Calculated properties

La$_2$Rh$_3$Al (space group R-3m, rhombohedral) was studied in r2SCAN meta-GGA, where its unit-cell volume (hexagonal axes, Z = 3) equals 345.1 Å³ and its volume per atom equals 19.17 Å³. Within HSE06 hybrid DFT, HfTi2Al4 (space group I4/mmm) is found to have a unit-cell volume of 237.3 Å³ and a number of atoms in the cell of 14. Within r2SCAN meta-GGA, Ti$_4$AuIn (space group Cmmm, orthorhombic) is found to have a unit-cell volume of 211.1 Å³ and a number of formula units Z of 2. LaRuIn$_5$ (space group P4/mmm, tetragonal) was studied in DFT (PBEsol), where its unit-cell volume equals 164.7 Å³ and its number of atoms in the cell equals 7. Fr₂I₆Th (space group P3̄m1) was studied in r2SCAN meta-GGA, where its unit-cell volume (9 atoms) equals 452.6 Å³. RhZn3As3 (space group P63/mmc) was studied in r²SCAN+rVV10, where its unit-cell volume equals 239.7 Å³ and its number of formula units Z equals 2. SnSb$_2$Te$_4$ (space group R-3m, rhombohedral) was studied in rev-vdW-DF2, where its unit-cell volume (hexagonal axes, Z = 3) equals 684.5 Å³. Within DFT (PBEsol), GdIr3C (space group Pm-3m) is found to have a unit-cell volume of 73.08 Å³ and a number of formula units Z of 1. rubidium cyanate (space group Cm, monoclinic) was studied in r²SCAN+rVV10, where its unit-cell volume equals 142.8 Å³ and its number of atoms in the cell equals 8. HfPt2 (space group Cmcm) was studied in MS-B86bl, where its unit-cell volume (12 atoms) equals 200.2 Å³. Within MACE-MPA-0 (machine-learned potential), CaCo$_2$Sn$_2$ (space group I4/mmm, tetragonal) is found to have a unit-cell volume of 200.1 Å³, a number of formula units Z of 2 and a volume per atom of 20.01 Å³. Within DFT (PBEsol), Nb$_2$AsP$_3$ (space group Cm, monoclinic) is found to have a unit-cell volume of 194.0 Å³ and a number of formula units Z of 2. huntite-type neodymium iron borate was studied in r²SCAN+U, where its unit-cell volume (hexagonal axes) equals 612.0 Å³, its number of atoms in the cell equals 60 and its volume per atom equals 10.20 Å³. Within r2SCAN meta-GGA, MgHf$_2$ZrN$_4$ (space group I4/mmm, tetragonal) is found to have a unit-cell volume (Z = 2) of 181.9 Å³. NbBi$_4$ (space group P4/mcc, tetragonal) was studied in r²SCAN+rVV10, where its unit-cell volume equals 298.6 Å³ and its number of formula units Z equals 2. Within DFT-LDA, Nb$_2$MoSi$_6$ (space group C222, orthorhombic) is found to have a unit-cell volume (18 atoms) of 247.7 Å³. Within r2SCAN meta-GGA, Ni2Rh3Pt3 (space group Pmmm) is found to have a unit-cell volume (Z = 1) of 109.5 Å³. Within HISS, Y$_2$Co$_2$In (space group P4/mbm, tetragonal) (remark: doubtful: it relaxed to a cell whose proportions differ from the given one's by over 8%) is found to have a unit-cell volume (Z = 2) of 218.6 Å³ and a volume per atom of 21.86 Å³. calcium dihydride (space group Fm-3m, cubic) was studied in PBE+D3, where its unit-cell volume equals 150.7 Å³ and its number of formula units Z equals 4. Within DFT (PBEsol), PtBi2 (space group P31m) is found to have a unit-cell volume of 229.9 Å³ and a number of formula units Z of 3. Within PET-OMat-S (machine-learned potential), MgSn$_2$O$_3$ (space group P3m1, trigonal) (remark: doubtful: it relaxed to a cell whose proportions differ from the given one's by over 8%) is found to have a unit-cell volume (Z = 1) of 109.8 Å³. Within revTPSS, HfWO5 (space group I4mm) is found to have a unit-cell volume (Z = 2) of 272.6 Å³. L11 NiCu (space group R-3m, rhombohedral) was studied in DFT (PBE), where its unit-cell volume (hexagonal axes, Z = 3) equals 67.99 Å³. LuAg$_2$ (space group I4/mmm, tetragonal) was studied in DFT (PBE), where its unit-cell volume (Z = 2) equals 124.1 Å³ and its volume per atom equals 20.69 Å³. Within DFT-LDA, Cd$_3$SbI$_3$ (space group Pm-3m, cubic) is found to have a unit-cell volume of 209.4 Å³ and a number of formula units Z of 1. Within HSE06 hybrid DFT, Mo$_3$Ag (space group Immm, orthorhombic) is found to have a unit-cell volume of 126.6 Å³ and a number of atoms in the cell of 8. KSrLaWO$_6$ (space group P4$_2$/nnm, tetragonal) was studied in HSE06 hybrid DFT, where its unit-cell volume equals 602.8 Å³ and its number of formula units Z equals 4. Within HSE06 hybrid DFT, HfPtMn (space group I4mm) is found to have a unit-cell volume of 104.9 Å³ and a number of atoms in the cell of 6. Within DFT (PBE), Cd$_3$Zn$_3$P$_4$ (space group P-43m, cubic) is found to have a unit-cell volume of 214.0 Å³, a number of formula units Z of 1 and a volume per atom of 21.40 Å³. Within rigid-ion Morse (force field), Zr$_2$GeSiO$_8$ (space group I-4, tetragonal) is found to have a unit-cell volume of 246.0 Å³, a number of atoms in the cell of 24 and a volume per atom of 10.25 Å³. Within DFT (PBEsol), InCoO$_3$ (space group Pm-3m, cubic) is found to have a unit-cell volume (5 atoms) of 50.67 Å³. Fe$_2$PtNi (space group Pmmm, orthorhombic) was studied in DFT (PBEsol), where its unit-cell volume equals 48.60 Å³ and its number of formula units Z equals 1.